Calculated properties

Q: What does hybrid DFT (HSE06) give for V4N3 [I4/mmm]?
A: The unit-cell volume (14 atoms) is 127.7 Å³.

Task: estimate the DFT (r2SCAN) result for YPdGa5 [P4/mmm].
Answer: unit-cell volume (Z = 1) 128.6 Å³

Q: What does DFT-PBEsol give for WO3 [P-421m]?
A: The unit-cell volume (16 atoms) is 222.4 Å³ and the volume per atom is 13.90 Å³.

Q: What does DFT (r2SCAN) give for Mg4Hg2CdF12 [P-31m]?
A: The unit-cell volume is 286.1 Å³ and the number of atoms in the cell is 19.

Task: estimate the r2SCAN+rVV10 result for NiAuIn4 [P4/mmm].
Answer: unit-cell volume 126.8 Å³ and number of formula units Z 1

Q: What does DFT (LDA) give for tetragonal perovskite BaTiO3?
A: The unit-cell volume (Z = 1) is 61.48 Å³.

Task: estimate the r2SCAN+rVV10 result for Y4GeBiTe2 [P2/m].
Answer: unit-cell volume (Z = 1) 230.5 Å³

Q: What does PET-OMAD-S (machine-learned potential) give for TaP [Pnma]?
A: The unit-cell volume is 126.3 Å³ and the number of atoms in the cell is 8.

Q: What does PET-MAD-S 1.6 (machine-learned potential) give for Ge4WZrO8 [P2/m]?
A: The unit-cell volume is 201.4 Å³ and the number of formula units Z is 1.

Q: What does PET-MAD-S 1.6 (machine-learned potential) give for In3AlAs3N [R3m]?
A: The unit-cell volume (hexagonal axes, 24 atoms) is 561.5 Å³.

Task: estimate the PET-OMat-S+D3(BJ) (machine-learned potential) result for HfSSe [P3m1].
Answer: unit-cell volume (3 atoms) 68.84 Å³

Q: What does WC give for SrAgGe3 [Fmm2]?
A: The unit-cell volume is 430.9 Å³, the number of formula units Z is 4 and the volume per atom is 21.54 Å³.

Q: What does DFT-PBEsol give for ordered Cd0.25Zn0.75O [P-4m2]?
A: The unit-cell volume (8 atoms) is 101.8 Å³.

Task: estimate the DFT (r2SCAN) result for ScSbS3 [Pnma].
Answer: unit-cell volume 473.8 Å³ and number of atoms in the cell 20

Task: estimate the GAM result for Cd2Mg3ZnS6 [Cm].
Answer: unit-cell volume 571.7 Å³ and number of atoms in the cell 24

Task: estimate the DFT-PBEsol result for bcc V.
Answer: unit-cell volume 25.92 Å³ and number of atoms in the cell 2

Task: estimate the DFT-PBEsol result for Mg2Sc2Cu [I4/mmm].
Answer: unit-cell volume 202.5 Å³ and number of atoms in the cell 10

Q: What does DFT (r2SCAN) give for filled skutterudite BaFe4As12?
A: The unit-cell volume is 588.5 Å³, the number of atoms in the cell is 34 and the volume per atom is 17.31 Å³.

Q: What does HSE06+D3 give for HgAu3AsO4 [P1]?
A: The unit-cell volume (Z = 1) is 139.1 Å³.

Q: What does r2SCAN+rVV10 give for alpha-TeI?
A: The unit-cell volume is 624.3 Å³, the number of atoms in the cell is 16 and the volume per atom is 39.02 Å³.

Q: What does DFT (r2SCAN) give for MoRu6Co3 [P3m1]?
A: The unit-cell volume (10 atoms) is 130.6 Å³ and the volume per atom is 13.06 Å³.

Task: estimate the DFT (r2SCAN) result for RhHfO2(BO3) [P21/c].
Answer: unit-cell volume 316.5 Å³ and number of formula units Z 4

Task: estimate the DFT (r2SCAN) result for MgNi3H4 [Pm-3m].
Answer: unit-cell volume (Z = 1) 54.80 Å³

Task: estimate the PET-MAD-S 1.6 (machine-learned potential) result for ordered In0.5Al1.5NAs [P3m1].
Answer: unit-cell volume 139.8 Å³ and number of atoms in the cell 8